Calculated properties

compound & space group & functional & CIELAB lightness L* & CIELAB a* (+ red, − green) & b* & metric chroma C*_ab \\
\hline
Ba4Pt3 & I-43d & r²SCAN & 63 & -16 & -2 & 16 \\